First-principles data

With r2SCAN+DMFT at 600 K with a fixed double counting, we obtain for MgMnCo4 in F-43m (double counting: fixed, bands: r2scan, kelvin: 600) a magnetic-ion contribution to the states at the poorer edge of the DMFT gap (0 if there is no gap or a wide band sets it) of 0.00 %.
With r2SCAN+DMFT at 600 K with a fixed double counting, we obtain for ZrTiCr2Ge2 in P21/m (double counting: fixed, bands: r2scan, kelvin: 600) a magnetic-ion contribution to the states at the poorer edge of the DMFT gap (0 if there is no gap or a wide band sets it) of 0.00 %.
With r2SCAN+DMFT at 600 K with U = 7.5 eV, we obtain for monoclinic V2O3 (u: 7.5, double counting: following, kelvin: 600) a magnetic-ion contribution to the states at the poorer edge of the DMFT gap (0 if there is no gap or a wide band sets it) of 90 %.
Calculations on Co3Rh4Pt in P4/mmm (double counting: fixed, bands: r2scan, kelvin: 600) with r2SCAN+DMFT at 600 K with a fixed double counting yield a magnetic-ion contribution to the states at the poorer edge of the DMFT gap (0 if there is no gap or a wide band sets it) of 0.00 %.
Calculations on Cr2Hg2C in P-3m1 (double counting: fixed, bands: r2scan, kelvin: 600) with r2SCAN+DMFT at 600 K with a fixed double counting yield a magnetic-ion contribution to the states at the poorer edge of the DMFT gap (0 if there is no gap or a wide band sets it) of 0.00 %.
Calculations on Nb13V2O15 in P4/mmm (double counting: following, bands: r2scan, kelvin: 600) with r2SCAN+DMFT at 600 K yield a magnetic-ion contribution to the states at the poorer edge of the DMFT gap (0 if there is no gap or a wide band sets it) of 0.00 %.
Calculations on Ti5Sn3O in P63/mcm with r2SCAN+DMFT at 600 K with a fixed double counting yield a magnetic-ion contribution to the states at the poorer edge of the DMFT gap (0 if there is no gap or a wide band sets it) of 0.00 %.
With r2SCAN+DMFT at 300 K with a fixed double counting, we obtain for BaTi2Te4 in C2/m (double counting: fixed, bands: r2scan, kelvin: 300) a magnetic-ion contribution to the states at the poorer edge of the DMFT gap (0 if there is no gap or a wide band sets it) of 0.00 %.